Simulation summary

When B6As in R-3m is calculated with DFT (PBEsol), the cell volume V (hexagonal axes, Z = 6) is 385.7 Å³.
When calcium iron phosphide (CaFe2P2) in I4/mmm, no. 139 is calculated with DFT (PBE), the cell volume V (Z = 2) is 146.4 Å³.
We ran PET-OMat-S+D3(BJ) (machine-learned potential) on MgCd2SSe2 in Cmc21, no. 36 and found that its cell volume V is 634.2 Å³, its number of atoms in the cell is 24 and its volume per atom is 26.42 Å³.
We ran DFT (PBEsol) on Mg in R-3m, no. 166 and found that its cell volume V (hexagonal axes, 9 atoms) is 202.8 Å³.
When the Y-Cr-Pt compound YCrPt6 in P4/mmm, no. 123 is calculated with r2SCAN meta-GGA, the cell volume V (8 atoms) is 128.5 Å³.
We ran SevenNet-0 (machine-learned potential) on ScAsO3 in R3m and found that its cell volume V (hexagonal axes) is 224.1 Å³ and its number of formula units Z is 3.
When ordered Sc0.5Ga0.5N in P4/mmm, no. 123 is calculated with DFT-LDA, the cell volume V is 41.05 Å³, the number of atoms in the cell is 4 and the volume per atom is 10.26 Å³.
When zinc telluride (ZnTe) in P63mc, no. 186 is calculated with DFT (PBEsol), the cell volume V is 335.3 Å³ and the number of formula units Z is 6.
We ran HSE06 hybrid DFT on cesium titanium fluoride (CsTiF4) in P4/mmm, no. 123 and found that its cell volume V (6 atoms) is 108.2 Å³.
When iridium antimonide (IrSb3) in Im-3, no. 204 is calculated with rev-vdW-DF2, the cell volume V is 819.8 Å³ and the number of formula units Z is 8.
When CrGa4 in Im-3m is calculated with r2SCAN meta-GGA, the cell volume V is 175.7 Å³ and the number of atoms in the cell is 10.
We ran PET-OMAD-S (machine-learned potential) on Ag2O in Imma and found that its cell volume V is 189.2 Å³ and its number of atoms in the cell is 12.
We ran HSE06 hybrid DFT on In2O3 in Pbcn and found that its cell volume V is 245.2 Å³ and its number of atoms in the cell is 20.
We ran DFT (PBE) on platinum palladium silicide (PtPd5Si3) in Amm2, no. 38 and found that its cell volume V (Z = 2) is 263.2 Å³.
We ran DFT (PBEsol) on chromium molybdenum oxide (CrMoO6) in P4/n, no. 85 and found that its cell volume V is 208.1 Å³, its number of atoms in the cell is 16 and its volume per atom is 13.01 Å³.
When copper zinc aluminum sulfide (CuZn2AlS4) in I-42m, no. 121 is calculated with PET-MAD-S 1.6 (machine-learned potential), the cell volume V (Z = 2) is 303.9 Å³.
When BaSnO3 in Cmcm is calculated with HSE06 hybrid DFT, the cell volume V (Z = 12) is 876.1 Å³.
We ran DFT (PBEsol) on LaGd3Y4Bi4 in C2/m and found that its cell volume V is 688.4 Å³ and its number of formula units Z is 2.
We ran HSE06+D3 on Cs2ZnGe3Se8 in P212121 and found that its cell volume V (Z = 4) is 1600 Å³.
We ran r2SCAN meta-GGA on Li2BaSiTe4 in I-42m, no. 121 and found that its cell volume V is 510.4 Å³, its number of formula units Z is 2 and its volume per atom is 31.90 Å³.
When RbSc3Ta2W2O16 in P2/c, no. 13 is calculated with HSE06 hybrid DFT, the cell volume V (Z = 2) is 607.7 Å³ and the volume per atom is 12.66 Å³.
When the Ba-Sr-Hg-Sn compound BaSrHgSn in F-43m, no. 216 is calculated with DFT (PBEsol), the cell volume V is 538.3 Å³ and the number of formula units Z is 4.
We ran DFT (PBEsol) on Ge2GaSb3Te4Se4 in Cm, no. 8 and found that its cell volume V (28 atoms) is 770.1 Å³ and its volume per atom is 27.50 Å³.
When iron rhenium silicide (Fe2ReSi) in I4/mmm, no. 139 is calculated with r2SCAN meta-GGA, the cell volume V (Z = 2) is 96.96 Å³.
When Ca2SiTe4 in Pnma, no. 62 is calculated with r2SCAN+rVV10, the cell volume V is 982.2 Å³, the number of atoms in the cell is 28 and the volume per atom is 35.08 Å³.
When tin silicide (SnSi5) in P3m1, no. 156 is calculated with r2SCAN meta-GGA, the cell volume V (6 atoms) is 134.2 Å³ and the volume per atom is 22.36 Å³.
We ran r2SCAN+U on bismuth manganese oxide (BiMnO3) in C2/c, no. 15 and found that its cell volume V (Z = 8) is 492.8 Å³.
When Hf2FeRh in Fm-3m is calculated with r2SCAN meta-GGA, the cell volume V is 265.1 Å³ and the number of formula units Z is 4.
When tetragonal NaNbO3 in P4/mbm, no. 127 is calculated with DFT (PBE), the cell volume V (10 atoms) is 121.5 Å³ and the volume per atom is 12.15 Å³.
We ran r2SCAN meta-GGA on the Ti-Pt-Zn compound Ti4PtZn in Cmmm, no. 65 and found that its cell volume V is 191.2 Å³ and its number of atoms in the cell is 12.
We ran r2SCAN meta-GGA on TaFeCo in Imma and found that its cell volume V is 156.7 Å³ and its number of atoms in the cell is 12.
We ran r2SCAN meta-GGA on Cd4SeSPo2 in I-4, no. 82 and found that its cell volume V is 515.9 Å³ and its number of formula units Z is 2.